Calculated properties

Q: What does r²SCAN+U give for LaMgCrSnO$_6$ (#7)?
A: The valence-band effective DOS at 300 K is 9.6e+19 cm^-3, the valence-band separation E$_{v1}$ − E$_{v2}$ within the VBM spin channel is 0.00 eV and the energy separation between the spin-up and spin-down valence-band maxima is 1.23 eV.

Q: What does r²SCAN+U give for MnPaReO6 (P-31c)?
A: The valence-band effective DOS at 300 K is 3.5e+20 cm^-3, the valence-band separation E$_{v1}$ − E$_{v2}$ within the VBM spin channel is 0.00 eV and the energy separation between the spin-up and spin-down valence-band maxima is 1.13 eV.